Simulation summary

AlB4Sb5 (space group R3m, No. 160); PBEsol; unit cell volume (hexagonal axes): 590.6 Å³; number of atoms in the cell: 30; volume per atom: 19.69 Å³
alpha-Zr; AM05; unit cell volume (2 atoms): 45.01 Å³
AuSbSe (space group Pca21); r²SCAN+D4; unit cell volume: 311.2 Å³; number of formula units Z: 4
titanium tantalum silicide (TiTaSi4) (space group P2/c, No. 13); PET-OMAD-S (machine-learned potential); unit cell volume (Z = 2): 168.8 Å³
Ti-Pd compound TiPd3 (space group Pmmn, No. 59); MEAM (force field); unit cell volume (Z = 2): 119.4 Å³
copper iron oxide (CuFeO3) (space group R-3, No. 148); r²SCAN+U+rVV10; unit cell volume (hexagonal axes, Z = 6): 291.0 Å³
Mn-Pt-Ni compound Mn3PtNi4 (space group C2/m, No. 12); r2SCAN; unit cell volume: 200.0 Å³; number of formula units Z: 2; volume per atom: 12.50 Å³
palladium tungsten phosphide (PdWP2) (space group P63/mmc, No. 194); LDA; unit cell volume (Z = 2): 117.1 Å³; volume per atom: 14.64 Å³
lanthanum iridium silicide (LaIr3Si2) (space group P6/mmm, No. 191); r2SCAN; unit cell volume (Z = 1): 100.9 Å³
Na3Cl2Br (space group P-6m2, No. 187); revPBE+D3(BJ); unit cell volume: 141.7 Å³; number of formula units Z: 1
Sb3GaPAs3 (space group Cm, No. 8); PET-OMAD-S (machine-learned potential); unit cell volume: 415.7 Å³; number of atoms in the cell: 16
K(UO2)2(C2O4)2(OH)·2H2O (space group P21/m, No. 11); r²SCAN+U; unit cell volume (54 atoms): 723.1 Å³
Na2Ca2SeTeF2 (space group P4mm, No. 99); LDA; unit cell volume: 156.4 Å³; number of formula units Z: 1
MgCa3C4N8 (space group R-3m, No. 166); r2SCAN; unit cell volume (hexagonal axes): 647.8 Å³; number of atoms in the cell: 48; volume per atom: 13.50 Å³
uranium aluminum silicide (UAl2Si) (space group P4/mmm, No. 123); r2SCAN; unit cell volume (Z = 1): 73.12 Å³
ZnBa2O2Cl2 (space group C2/m, No. 12); HSEsol; unit cell volume: 314.0 Å³; number of formula units Z: 2
barium strontium germanide (BaSrGe) (space group F-43m, No. 216); AM05; unit cell volume (Z = 4): 474.1 Å³
platinum aluminum germanide (PtAl4Ge) (space group P4/mmm, No. 123); optB88-vdW; unit cell volume (Z = 1): 110.1 Å³
lead tin sulfide (Pb3SnS4) (space group R-3m, No. 166); PET-MAD-S 1.6 (machine-learned potential); unit cell volume (hexagonal axes, 24 atoms): 631.2 Å³
ordered Mg0.75Hg0.25S (space group P-43m, No. 215); PBEsol+D4; unit cell volume (8 atoms): 182.3 Å³; volume per atom: 22.79 Å³
hafnium niobium carbide (Hf5NbC6) (space group C2/m, No. 12); MACE-MPA-0 (machine-learned potential); unit cell volume (Z = 2): 296.4 Å³
Ta-V-Mn compound Ta2V3Mn (space group R-3m, No. 166); r2SCAN; unit cell volume (hexagonal axes, 18 atoms): 259.6 Å³
Heusler SnRu2Ti; PBEsol; unit cell volume (Z = 4): 240.8 Å³
Fe-Pt-Ni compound FePt2Ni9 (space group P4/mmm, No. 123); EAM (force field); unit cell volume: 135.3 Å³; number of formula units Z: 1
Zn6SSe2Te3 (space group P3m1, No. 156); PET-OMat-S (machine-learned potential); unit cell volume: 311.9 Å³; number of formula units Z: 1; volume per atom: 25.99 Å³
Ta-W compound Ta2W3 (space group Fmmm, No. 69); EAM (force field); unit cell volume: 331.5 Å³; number of formula units Z: 4; volume per atom: 16.57 Å³
CuPt-ordered Ga0.5Al0.5As; PET-OMAD-S+D3(BJ) (machine-learned potential); unit cell volume (hexagonal axes, 12 atoms): 265.7 Å³
magnesium tin oxide (MgSn5O6) (space group Cm, No. 8); MACE-MPA-0+D3(BJ) (machine-learned potential); unit cell volume (24 atoms): 429.7 Å³
hafnium titanium nitride (HfTi4N4) (space group C2/m, No. 12); r²SCAN+rVV10; unit cell volume: 197.6 Å³; number of atoms in the cell: 18
TiBaAs2O8 (space group P-3, No. 147); rMS-RPBEl; unit cell volume (12 atoms): 185.9 Å³
calcium niobium oxide (Ca4Nb2O9) (space group P63/m, No. 176); MACE-MPA-0 (machine-learned potential); unit cell volume: 432.5 Å³; number of formula units Z: 2
Nb2CN (space group P3m1); PBE; unit cell volume: 54.77 Å³; number of atoms in the cell: 4